Calculated properties

compound & space group & case & functional & remark & result \\
\hline
tetragonal Sr₅O₃ & P4/nmm, #129 & - & r²SCAN & - & formation energy -2.19 eV/atom \\
CoTiB glass (atomic ratio Co:Ti:B = 66:12:22) & - & - & r²SCAN & a learned potential made the glass; this method failed its lab check & vibrational thermal conductivity at 300 K 0.89 W/(m K) \\
orthorhombic Sc₂S₃ & Fddd, #70 & Hf at the Sc position, 16g (0.12, 0.12, 0.04), in the defect's most favourable growth limit & r2SCAN with HSE06 band edges & further charges may be stable & formation energy with Fermi level in mid gap -0.93 eV \\
RbNp(SO4)2 & P21/c & - & r²SCAN & - & formation energy -2.20 eV/atom \\
tetragonal CaIr₂In₂ & I4/mmm, #139 & uniaxial strain ε = +3% along [001] & vdW-DF-C09 & - & volume 21.6 Å³/atom \\
Ca2CuGa3Ge4 & P-4m2 & - & r²SCAN & - & colour CIELAB (L*) 80; colour CIELAB (a*) -3; colour CIELAB (b*) 0.00; colour CIELAB (C*) 3 \\
monoclinic AcBi₃S₆ & P2₁/m, #11 & vacant S site, reduced coordinates (0.1, 0.25, 0.93), position 2e & r2SCAN+rVV10 with HSE06 band edges & further charges may be stable & transition level above valence band (+2/0) 1.11 eV; transition level below conduction band (+2/0) 0.93 eV \\
VNbO₅ & C2/c, #15 & disordered solid solution & r²SCAN & - & volume 11.2 Å³/atom \\
orthorhombic PrTeI & Pmmn, #59 & - & r2SCAN+rVV10 shifted to the HSE06 gap & - & refractive index at 589 nm (along a) 2.70; refractive index at 589 nm (along b) 2.89; refractive index at 589 nm (along c) 2.81 \\
Lu2Sn2O7 & C2/m & - & HSE & - & lowest optical phonon at the zone centre (negative if imaginary) 83.78 cm⁻¹ \\
rhombohedral Pt₂NiAl₃ & R3m, #160 & +1% biaxial (112̄0) strain at constant perpendicular cell length & SevenNet-l3i5 (machine-learned potential) & - & lowest optical phonon at the zone centre (negative if imaginary) 13.08 cm⁻¹ \\
tetragonal FeRh₂Sb & I4/mmm, #139 & - & GGA-PBEsol & without LO-TO splitting & highest zone-center phonon frequency 218 cm-1 \\
trirutile-type MgTa₂O₆ & - & - & r²SCAN & - & mean phonon frequency (Mg) 309 cm-1; mean phonon frequency (Ta) 167 cm-1; mean phonon frequency (O) 463 cm-1 \\
orthorhombic Pt₂NiGe & Fmmm, #69 & positive charge carriers (holes) & HSE06 + spin-orbit coupling & - & highest power factor over relaxation time (300 K) 13 ×10¹⁰ W/(m K² s); highest power factor over relaxation time (600 K) 28 ×10¹⁰ W/(m K² s); highest power factor over relaxation time (900 K) 24 ×10¹⁰ W/(m K² s) \\
tetragonal Sr₃Mn₂O₇ & I4/mmm, #139 & - & r2SCAN+U & - & nearest neighbours (Mn–O) 1.90 Å; nearest neighbours (Sr–O) 2.51 Å \\
hexagonal NbCrP & P6̄2m, #189 & - & r²SCAN & metallic, and in good metals electrons carry most of the heat & bulk over shear modulus 1.61; longitudinal sound speed 7.04 km/s; transverse sound speed 4.11 km/s; mean sound speed 4.55 km/s; Debye temperature 567 K; minimum lattice thermal conductivity 1.5 W/(m K) \\
monoclinic La₃Cu₂Sn₄ & C2/m, #12 & - & r²SCAN & - & plasma frequency 2.64 eV; rms Fermi velocity 4.50 ×10⁵ m/s; resistivity times mean free path 33.1 ×10⁻¹⁶ Ω m²; lowest plasma frequency 2.14 eV; highest plasma frequency 2.94 eV; resistivity times mean free path along best axis 26.9 ×10⁻¹⁶ Ω m² \\
Zn3SnSb3 & R-3 & - & r2SCAN+rVV10 & - & absorption of a small sphere in water (400 to 700 nm) 10 μm²/μm³; absorption of a small sphere in water (700 to 1350 nm) 4.8 μm²/μm³ \\
orthorhombic KBaPS₄ & Pnma, #62 & - & r2SCAN+rVV10 & - & electrons per atom (filled shells, K 3p) 6.0; band centre from the valence band top (filled shells, K 3p) -13.31 eV; electrons per atom (filled shells, Ba 5p) 6.0; band centre from the valence band top (filled shells, Ba 5p) -11.90 eV; electrons per atom (filled shells, P 3p) 2.8; electrons per atom (filled shells, S 3p) 4.9 \\
rhombohedral Ca₇Ge₂S₆ & R3̄m, #166 & start: HSE06 & GW (G0W0@HSE06) & - & calculated band gap 1.86 eV \\
monoclinic BaYAuSe₃ & P2₁/m, #11 & - & r2SCAN+rVV10 shifted to the HSE06 gap & - & refractive index at long wavelengths 2.66; electronic permittivity 7.10; refractive index at 589 nm 2.95; birefringence at long wavelengths 0.061; birefringence at 589 nm 0.248; onset of direct absorption at 1 per μm 1.32 eV \\
monoclinic Tl₂RuCl₂Br₄ & C2/m, #12 & (110)-oriented surface, film 22.6 angstroms in thickness & r²SCAN & - & surface energy 0.08 J/m2 \\
rhombohedral Ca₂IrAl₃ & R3̄m, #166 & - & r²SCAN & - & volume 19.4 Å³/atom \\
tetragonal Ti₂NbPd & P4/mmm, #123 & - & r²SCAN & - & field gradient Vzz (Ti) 1.65 ×10²¹ V/m²; field gradient's asymmetry (Ti) 0.00; quadrupole coupling size (Ti) 9.85 MHz; highest NQR line (Ti) 2.11 MHz; field gradient Vzz (Nb) -7.40 ×10²¹ V/m²; field gradient's asymmetry (Nb) 0.00 \\
HfTiC2 & R-3m & - & HSE & - & calculated band gap 0.00 eV \\
Ba5O(PO4)3 & P63/m & - & r²SCAN & - & mean Bader charge (Ba) 1.66 e; mean Bader charge (P) 3.85 e; mean Bader charge (O) -1.53 e \\
tetragonal Zr₂Pt₂GaSb & I4̄2d, #122 & Se at the Sb position & r2SCAN with HSE06 band edges & - & transition level above valence band (+1/0) 1.28 eV; transition level below conduction band (+1/0) 0.12 eV \\
η-Ta₂N₃ & - & N diffusion via vacancies, path: the easiest & r2SCAN on a learned potential's paths & - & migration barrier 1.74 eV \\
Ti3Co2Cu & P-3m1 & - & SevenNet-0 (machine-learned potential) & - & volume 13.5 Å³/atom \\
BaCuScTe2Se & Cmcm & Sc vacancy, in the growth that favours it most & r2SCAN+rVV10 with HSE06 band edges & further charges may be stable & formation energy with Fermi level in mid gap 1.49 eV \\
K2CuVSe4 & Fddd & - & r2SCAN + spin-orbit coupling & The undoped crystal's own electrons and holes change the coefficient by 10 μV/K or more up to 10¹⁸ per cm³ at 900 K, and the second set's often at heavier doping and lower temperature too. Those values hang on the gap, and on giving electrons and holes the same relaxation time. r2SCAN usually makes a gap too narrow & undoped Seebeck coefficient (a, 600 K) 440 μV/K; undoped Seebeck coefficient (a, 900 K) 381 μV/K; undoped Seebeck coefficient (c, 900 K) -116 μV/K \\
orthorhombic MnRh₄Al₃ & Pmmm, #47 & - & r²SCAN & - & log moment slope with log volume 0.32; hydrostatic bulk modulus 204 GPa \\